Within r²SCAN, Ce2 Hf1 N6 Np1 in P21/c, monoclinic is found to have an E_f of -1.59 eV per atom.

Nb2 S6 Sn1 in C2/m, monoclinic was studied in LDA (remark: doubtful: it includes the strain energy of another functional's geometry), where its E_f equals -0.91 eV per atom.